Task: estimate the r2SCAN+U+rVV10 result for RbMn2Cl5 (Cmcm) (at 300 K).
Answer: phonon thermal conductivity 1.0 W/m·K, monoisotopic lattice thermal conductivity 1.0 W/m·K, lattice thermal conductivity of a polycrystal with 100 nm grains 0.86 W/m·K, phononic thermal diffusivity 0.63 mm²/s, isochoric heat capacity per unit volume 1.60 MJ/(m³ K) and heat-capacity-weighted phonon–phonon linewidth in per cent of frequency 7.3